Computed values

Within r2SCAN, PbP₂N₄ (Ama2) (temperature: 300) is found to have a Tr(κL)/3 of the isotopically pure material at 300 K (BTE, r2SCAN functional) of 13.52 W m⁻¹ K⁻¹, a four-phonon (4ph) share of scattering among the phonons responsible for heat transport at 300 K from the Peierls–Boltzmann equation in r2SCAN of 7.9 % and a MFP below which phonons contribute 50% of κ_lat at 300 K (r²SCAN, BTE) of 32.3 nm.
Within r2SCAN, InB₃O₆ (Pca2₁) (temperature: 300) is found to have a Tr(κL)/3 of the isotopically pure material at 300 K (BTE, r2SCAN functional) of 5.49 W m⁻¹ K⁻¹, a four-phonon (4ph) share of scattering among the phonons responsible for heat transport at 300 K from the Peierls–Boltzmann equation in r2SCAN of 4.1 % and a MFP below which phonons contribute 50% of κ_lat at 300 K (r²SCAN, BTE) of 14.4 nm.